First-principles data

beta-LaSc3(BO3)4 [R32] by r2SCAN -> hole mass (in the ab plane) 6.9 m_e, hole mass (along c) 2.4 m_e
Ir4Sc5Si10 [P4/mbm] by r2SCAN -> electrons per atom (filled shells, Sc 3d) 1.9, band centre from the Fermi level (filled shells, Sc 3d) -2.44 eV, electrons per atom (filled shells, Ir 5d) 8.1, band centre from the Fermi level (filled shells, Ir 5d) -3.94 eV, electrons per atom (filled shells, Si 3p) 2.9, band centre from the Fermi level (filled shells, Si 3p) -3.94 eV
TiTa2C3 [P-3m1], neutral Ti on the Ta site (Ti_{Ta}) (site 1 of 2), 48-atom supercell, referenced to the pure elements by r2SCAN -> formation energy -1.08 eV
FeScB2O6 [R-3] by r2SCAN+U -> density 3.81 g/cm³, energy above competing phases 6 meV/atom
CaSc2SiN4 [Cmcm] by r2SCAN -> distance to the next valence band 0.20 eV
ZrNpU2N4 [P2/m] by r2SCAN -> states at Fermi level with spin-orbit coupling 0.69 per eV per atom
Sr2PtZn [R3m] by r2SCAN+rVV10 -> formation energy -0.61 eV/atom
hexagonal lanthanum oxysulfide [P-3m1] by BEEF-vdW -> theoretical least direct gap 3.15 eV
ZnPtSr(010) [Pnma], d_slab = 8.9 Å by HSE06 -> theoretical band gap 0.00 eV
AgTlTe [Pnma], Tl vacancy (V_{Tl}) by r2SCAN+rVV10 with HSE06 band edges -> transition level above valence band (0/-1) 0.01 eV, transition level below conduction band (0/-1) 1.08 eV
CdCaSi2N4 [I-4] by PBEsol -> theoretical band gap 2.27 eV
NaAu4In2 [I4/mmm] by r2SCAN -> density 12.08 g/cm³, energy above competing phases 57 meV/atom, cohesive energy 3.06 eV/atom, states at Fermi level 0.31 per eV per atom